Calculations on NaBaI3 in Pnma, No. 62 with DFT (r2SCAN) yield a volume of the conventional unit cell of 813.4 Å³ and a number of formula units Z of 4.